CuGaGeTe4 (I-4) by an independent-particle absorption spectrum (r2SCAN+rVV10, shifted to HSE06's gap) -> theoretical maximum solar cell efficiency for a film 100 nm thick 14.5 %, birefringence Δn at 589 nm 0.057, RI at 589 nm 3.49, computed absorption onset relative to the band gap 0.47 eV